Calculated properties

DFT-r2SCAN predicts that Ta3U2Ge4 [Pnma] has a maximum sphere-projected spin moment of 2.18 μ_B, an average spin splitting within 1 eV below the valence band maximum of 0.014 eV, a mean spin splitting ⟨ΔEs⟩ of the empty bands (lowest 1 eV) of 0.024 eV and an energy of the lowest competing magnetic order relative to the lowest altermagnetic order of 5.6 meV per magnetic atom.
DFT-HSE06 predicts that a rhodium atom occupying a silicon lattice site (site 1 of 2) in B3Si [Imma] (1 out of 8) has a cell parameter a of 8.385 angstrom, a b-axis length of 12.51 angstrom, a length of lattice vector c of 6.187 angstrom, an average bond length at the dopant site (2 nearest neighbors) of 2.060 angstrom and an atomic volume change ΔΩ/Ω0 of 0.214 %.
r²SCAN+rVV10 predicts that K2CuRhBr6 [Fm-3m] has a calculated electronic band gap of 0.3 eV.
r²SCAN+U gives ZrMn2Ba3O9 [P63/mmc] an average phonon frequency of the Ba atoms of 107 cm-1, an average phonon frequency of the Mn atoms of 339 cm-1, an average phonon frequency of the Zr atoms of 232 cm-1 and an average phonon frequency of the O atoms of 405 cm-1.
r²SCAN + SOC predicts that IrBiSe [P213] (remark: The undoped crystal's own electrons and holes change the coefficient by 10 μV/K or more up to 10¹⁸ per cm³ at 600 K and up to 10¹⁹ at 900 K, and the second set's often at heavier doping and lower temperature too. Those values hang on the gap, and on giving electrons and holes the same relaxation time. r2SCAN usually makes a gap too narrow. HSE06 gives these bands a gap of 1.00 eV) has an undoped Seebeck coefficient at 300 K of 98 μV K⁻¹, an undoped Seebeck coefficient at 600 K of 6 μV K⁻¹ and an undoped Seebeck coefficient at 900 K of -20 μV K⁻¹.
DFT-r2SCAN predicts that CuAs2O6 [P42/mnm] has a μ0M of 0.14 T and a Fermi-level spin polarization of -87 %.
WC gives Ga2In4N3As3 [P3m1] (remark: doubtful: it includes the strain energy of another functional's geometry) a formation energy from the elements of 0.0 eV atom⁻¹.
DFT-r2SCAN predicts that CsCuCoS2 [I-4m2] has a total magnetic moment per atom of 0.6 μ_B/atom.
r²SCAN+rVV10 with HSE06 band edges gives the KCl(100)/YNiSb(100) interface a VBM of the film relative to the substrate of -5.71 eV and a CBM of the film relative to the substrate of 0.485 eV.
DFT-PBEsol gives HfPd2Cu [I4/mmm] a formation energy from the elements of -0.7 eV atom⁻¹.
DFT-r2SCAN gives Mg2CuLaSe4 [Cmcm] an electron effective mass m* of 0.45 m_e.
optB88-vdW predicts that C8H7BrO2Ru [P-1] (remark: doubtful) has an electron effective mass m* of 2.56 m_e.
DFT-r2SCAN gives In5AuSr [P4/mmm] a spectral width of the hyperbolic regime of 0.00 eV and a mean imaginary dielectric constant ε₂ due to interband transitions at wavelengths of 800 to 2500 nm of 50.
r²SCAN+D4 gives HfTeSe [P21/m] an energy per unit area required to peel a layer from the bulk of 13.7 meV Å⁻² and an exfoliation energy per unit area without the van der Waals term of 3.62 meV Å⁻².
DFT-r2SCAN gives Sr2PdPt4Sn3 [P-4m2] a free-carrier plasma energy without interband screening of 4.36 eV, a minimum Drude plasma frequency over polarization directions of 3.41 eV, a lowest bulk plasmon energy of 12.33 eV, a quasi-static Q_LSPR (−ε1/ε2) at 633 nm of 0.46, a solar absorptance of an opaque sample of 38 % and a luminous transmittance T_lum for a 10 nm thin film of 38 %.
DFT-r2SCAN predicts that CaB2TeO6 [R-3] has a single-crystal elastic constant C15 of -7.3 GPa.
r²SCAN+rVV10 gives the Si(110)/ZnSnP2(110) interface (remark: not checked against measurements) a VBM of the film relative to the substrate of 0.02 eV and a CBM of the film relative to the substrate of -0.52 eV.
HSE06 + SOC gives AlWB [Cmcm] a relaxation-time-normalized electrical conductivity of the undoped crystal at 300 K of 220 ×10¹⁸ per Ω m s, a relaxation-time-normalized electrical conductivity of the undoped crystal at 600 K of 220 ×10¹⁸ per Ω m s and a relaxation-time-normalized electrical conductivity of the undoped crystal at 900 K of 220 ×10¹⁸ per Ω m s.
DFT-r2SCAN gives In2CuRh4Cr [P4/mmm] a Drude plasma energy ħΩ_p of 2.72 eV, an RMS Fermi velocity of 2.90 ×10⁵ m/s, a bulk resistivity × electron mean free path of 21.7 ×10⁻¹⁶ Ω m², a ħω_p,min of 2.71 eV, a maximum plasma frequency of 2.73 eV and a resistivity × MFP along the best axis of 19.9 ×10⁻¹⁶ Ω m².
DFT-r2SCAN predicts that MoCr2C [Cmcm] has a density of states at the Fermi level of 0.67 per eV per atom.
DFT-r2SCAN gives the (100) surface of Cu2As [P4/nmm] (ending in Cu2As over Cu2As) a surface energy of 0.9 J m⁻².
DFT-HSE06 gives a vacancy of Si next to interstitial O in beta-Si3N4 [P63/m] (remark: v_Si–O_i(-2) can rearrange into a lower defect; v_Si–O_i can rearrange into a lower defect; v_Si can rearrange into a lower defect) a binding energy for V_Si′′ + O_i^{×} ⇌ (V_Si-O_i)′′ (positive means attraction) of 1.58 eV.
r²SCAN + SOC gives positive charge carriers (holes) in pyrite-type PbO2 (remark: The undoped crystal's own electrons and holes change the coefficient by 10 μV/K or more up to 10²¹ per cm³ at 300 K, up to 10²¹ at 600 K and up to 10²¹ at 900 K, and the second set's often at heavier doping and lower temperature too. Those values, of which some even have their sign reversed, hang on the overlap, and on giving electrons and holes the same relaxation time. r2SCAN can close a real gap. HSE06 gives these bands no gap) a thermopower at 600 K for a doping level of 1e+18 cm⁻³ of -22 μV K⁻¹, a thermopower at 600 K for a doping level of 1e+19 cm⁻³ of -19 μV K⁻¹, a thermopower at 600 K for a doping level of 1e+20 cm⁻³ of 12 μV K⁻¹ and a thermopower at 600 K for a doping level of 1e+21 cm⁻³ of 150 μV K⁻¹.
DFT-r2SCAN gives half-Heusler PtHoSb (T/K = 300) a lattice thermal conductivity κL of 6.2 W/(m·K), a monoisotopic lattice thermal conductivity of 6.3 W/(m·K), a lattice thermal conductivity at a grain size of 100 nm of 4.2 W/(m·K), a thermal diffusivity α (lattice only) of 3.6 mm²/s, a volumetric heat capacity at constant volume of 1.72 MJ/(m³ K) and a specific-heat-weighted anharmonic phonon linewidth in percent of frequency of 0.83.